Computed values

GGA-PBEsol predicts that rhombohedral ReLi2S3 in R-3c, rhombohedral has a conventional cell volume (hexagonal axes) of 516.0 Å³, a number of atoms in the cell of 36 and a volume per atom of 14.33 Å³.
PET-OMAD-S (machine-learned potential) predicts that tetragonal Al2CS in P-4m2, tetragonal has a unit cell volume of 60.66 Å³, a number of atoms in the cell of 4 and a volume per atom of 15.17 Å³.
SevenNet-0 (machine-learned potential) gives monoclinic VTaTi6C4 in Cm, monoclinic a unit cell volume (24 atoms) of 315.5 Å³.
PET-OMAD-S (machine-learned potential) gives orthorhombic Nb3HfSi4 in Pmm2, orthorhombic a volume of the conventional unit cell of 129.0 Å³ and a number of atoms in the cell of 8.
r2SCAN+D3(BJ) gives tetragonal InY4SeS2 in I-4m2, tetragonal a unit cell volume of 380.4 Å³ and a number of atoms in the cell of 16.
r²SCAN gives Sr6Sb3O2 in I4/mmm a cell volume of 665.0 Å³, a number of atoms in the cell of 22 and a volume per atom of 30.23 Å³.
r²SCAN gives Cs2Sn2Cl3Br3 in Pmm2 a volume of the conventional unit cell of 376.9 Å³ and a number of atoms in the cell of 10.
OFR2 predicts that cubic dimagnesium stannide has a volume of the unit cell of 300.7 Å³, a number of atoms in the cell of 12 and a volume per atom of 25.06 Å³.
vdW-DF gives delafossite silver aluminium oxide in R-3m, rhombohedral a unit cell volume (hexagonal axes) of 142.7 Å³, a number of formula units Z of 3 and a volume per atom of 11.90 Å³.
GGA-PBEsol predicts that trigonal Ni3Ti2Si4 in P-3m1, trigonal has a unit cell volume (Z = 1) of 125.1 Å³.
GGA-PBEsol gives tetragonal Mg3GeTe4 in I-42m, tetragonal a cell volume of 548.7 Å³, a number of atoms in the cell of 16 and a volume per atom of 34.29 Å³.
r2SCAN+rVV10 predicts that HgGeSe in P21/m has a unit cell volume of 145.9 Å³ and a number of atoms in the cell of 6.
GGA-PBE gives SiGa in I-4m2 a unit cell volume of 68.89 Å³, a number of atoms in the cell of 4 and a volume per atom of 17.22 Å³.
GGA-PBEsol gives orthorhombic W3VO8 in Imm2, orthorhombic a unit-cell volume (Z = 2) of 258.1 Å³.
revPBE gives cubic ordered Al0.75Ga0.25P in P-43m, cubic a unit cell volume of 170.8 Å³, a number of atoms in the cell of 8 and a volume per atom of 21.35 Å³.
HSE predicts that triclinic Ti16Ge8O47Se in P1, triclinic has a unit cell volume (72 atoms) of 1421 Å³.
MEAM (force field) predicts that fluorite-type PtAl2 in Fm-3m has a volume of the conventional unit cell of 211.4 Å³, a number of formula units Z of 4 and a volume per atom of 17.62 Å³.
r²SCAN gives KHg4Bi2As in P4/mmm (remark: doubtful: it relaxed to a cell whose proportions differ from the given one's by over 8%) a volume of the unit cell of 247.1 Å³ and a number of formula units Z of 1.
r²SCAN gives rhombohedral Mo4Ta in R-3m, rhombohedral a conventional cell volume (hexagonal axes, 15 atoms) of 240.7 Å³.
r2SCAN+U predicts that monoclinic CeLa2K3O6 in C2/m, monoclinic has a unit cell volume (24 atoms) of 441.6 Å³ and a volume per atom of 18.40 Å³.
RPBE predicts that Ruddlesden-Popper ZrSr2O4 has a unit cell volume (Z = 2) of 227.3 Å³.
SevenNet-0 (machine-learned potential) predicts that Mg2PbO4 in Fd-3m has a conventional cell volume of 697.8 Å³ and a number of atoms in the cell of 56.
r2SCAN+rVV10 gives orthorhombic plumbous oxide a conventional cell volume of 153.7 Å³ and a number of formula units Z of 4.
EAM (force field) gives tetragonal Pt4W in I4/m, tetragonal a conventional cell volume (10 atoms) of 156.6 Å³.